| Formula | Symmetry | Theory | Phonon energy below which half of the resistivity at 77 K lies [meV] |
|---|---|---|---|
| MgCu4Sn | F-43m | r²SCAN | 11 |